Calculated properties

| crystal | space group | functional | remark | result |
|---|---|---|---|---|
| Cd₄S₃Te | Pmm2, No. 25 | Stillinger-Weber (force field) | - | unit cell volume (8 atoms) 215.1 Å³; volume per atom 26.89 Å³ |
| Ag₂Mn₃Rh | Amm2, No. 38 | PET-OMat-S (machine-learned potential) | not the ground state | unit cell volume 189.3 Å³; number of formula units Z 2 |
| SnPdF₆ | R3̄m, No. 166 | r2SCAN | - | volume of the conventional unit cell (hexagonal axes) 311.1 Å³; number of atoms in the cell 24 |
| FeSrO₂ | P4/mmm, No. 123 | PW91 | - | cell volume V 56.01 Å³; number of formula units Z 1 |
| Ga₃CuAs₂Te₂ | P4̄m2, No. 115 | PBEsol | - | unit cell volume (Z = 1) 198.0 Å³ |
| Sn₃PbAg₃Cu₃Si₆P₁₂ | R3m, No. 160 | r2SCAN | - | conventional cell volume (hexagonal axes, 84 atoms) 1619 Å³; volume per atom 19.27 Å³ |
| Sc₂Y₂CSb₂ | I4/mmm, No. 139 | LDA | - | cell volume (Z = 2) 296.9 Å³; volume per atom 21.21 Å³ |
| Zn₁₀Rh₁₈ScB₈ | P4/mbm, No. 127 | r2SCAN | - | cell volume 908.0 Å³; number of atoms in the cell 74 |
| PtIF | Pc, No. 7 | r2SCAN+rVV10 | - | cell volume V 125.4 Å³; number of atoms in the cell 6 |
| CeCaBaO₄ | Pmc2₁, No. 26 | r2SCAN | - | volume of the conventional unit cell (Z = 2) 232.1 Å³ |
| Al₄ScY | F4̄3m, No. 216 | AM05+U | - | unit cell volume 452.3 Å³; number of atoms in the cell 24 |
| hexagonal InGaO3 | P63/mmc | r2SCAN | - | volume of the conventional unit cell (Z = 2) 115.0 Å³ |
| FeS | Pnma, No. 62 | MACE-MPA-0 (machine-learned potential) | - | unit-cell volume (Z = 4) 95.54 Å³; volume per atom 11.94 Å³ |
| YLiS₂ | R3̄m, No. 166 | r2SCAN+rVV10 | - | unit cell volume (hexagonal axes) 241.6 Å³; number of atoms in the cell 12; volume per atom 20.13 Å³ |
| Ge₂STe | Pm, No. 6 | PET-OMat-S (machine-learned potential) | - | volume of the unit cell 107.1 Å³; number of formula units Z 1 |
| NbSnO₄ | Cmmm, No. 65 | r2SCAN+rVV10 | - | volume of the unit cell (12 atoms) 144.0 Å³ |